Computed values

Formula  Space group  Case  Method  Remark  Result
cubic V3Sb(100) deposited on B1 CdO(100)  -  -  r²SCAN+rVV10  -  shortest distance across 1.81 Å; interface dipole 0.03 eV
6H-TcBaO3  P63/mmc, no. 194  (11-22)-oriented surface  r2SCAN  -  surface energy 1.44 J/m²
SnO  Pmn21, no. 31  F substituting for O (FO)  r²SCAN+rVV10 with HSE06 band edges  -  transition level above valence band (+1/-1) 1.75 eV; transition level below conduction band (+1/-1) 0.33 eV
PtFe2  I41/amd, no. 141  -  r2SCAN  -  volume 13.4 Å³ per atom
CuSr2O3  Immm, no. 71  300 K  r2SCAN  -  lattice thermal conductivity 8.9 W/(m K); isotopically pure lattice thermal conductivity 8.9 W/(m K); lattice thermal conductivity in 100 nm grains 5.8 W/(m K); lattice thermal diffusivity 3.6 mm²/s; isochoric heat capacity 2.46 MJ/(m³ K); heat capacity weighted anharmonic linewidth percent of frequency 2.3
Ag5SbS4  Cc, no. 9  -  r²SCAN+rVV10  -  bulk modulus 50 GPa
Cr2CoSeS3  Imm2, no. 44  -  r2SCAN  -  electrons per atom (filled shells, Co 3d) 7.4; band centre from the valence band top (filled shells, Co 3d) -2.74 eV; electrons per atom (filled shells, Cr 3d) 4.7; band centre from the valence band top (filled shells, Cr 3d) -2.40 eV; electrons per atom (filled shells, Se 4p) 4.7; band centre from the valence band top (filled shells, Se 4p) -3.11 eV
Ta3LaO9  Pnma, no. 62  -  r2SCAN  -  electron mass (along b) 0.46 m_e; electron mass (along a) 19 m_e; electron mass (along c) 35 m_e
ordered Ba2.5Sr0.5Ga2  C2/m, no. 12  -  r2SCAN  metallic, and in good metals electrons carry most of the heat  bulk over shear modulus 1.29; longitudinal sound speed 2.27 km/s; transverse sound speed 1.40 km/s; mean sound speed 1.55 km/s; Debye temperature 131 K; minimum lattice thermal conductivity 0.23 W/(m K)
CaAl2Te4  P4/nbm  -  r²SCAN+SOC  -  undoped Seebeck coefficient (a, 900 K) -366 μV/K; undoped Seebeck coefficient (c, 900 K) -484 μV/K
InPdRhLa  P-3m1, no. 164  -  r2SCAN  -  colour CIELAB (L*) 75; colour CIELAB (a*) 1; colour CIELAB (b*) 1; colour CIELAB (C*) 1
ULiBr2Cl4  C2, no. 5  -  r²SCAN+rVV10  -  electrons per atom (filled shells, U 6d) 2.5; electrons per atom (filled shells, U 5f) 2.7; band centre from the valence band top (filled shells, U 5f) -1.10 eV; electrons per atom (filled shells, Br 4p) 5.2; band centre from the valence band top (filled shells, Br 4p) -1.60 eV; electrons per atom (filled shells, Cl 3p) 5.3
ordered Ba0.5Ca1.5Au  C2/m, no. 12  -  r2SCAN  -  elastic constant (C11) 35.1 GPa; elastic constant (C12) 21.0 GPa; elastic constant (C13) 10.9 GPa; elastic constant (C22) 41.3 GPa; elastic constant (C23) 21.7 GPa; elastic constant (C33) 32.3 GPa
AuKRbAs  Amm2, no. 38  -  MACE-MPA-0 (machine-learned potential)  -  formation energy -0.49 eV per atom
AlGa2InSb3As  Amm2, no. 38  -  HSE06  -  computed band gap 0.60 eV
Tl3Mn2VSe6  C2/m  -  r2SCAN  -  states at the Fermi level per eV per atom of its element (Tl 6s) 0.054; states at the Fermi level per eV per atom of its element (Tl 6p) 0.10; states at the Fermi level per eV per atom of its element (Mn 3d) 0.28; states at the Fermi level per eV per atom of its element (V 3d) 1.19; states at the Fermi level per eV per atom of its element (Se 4p) 0.35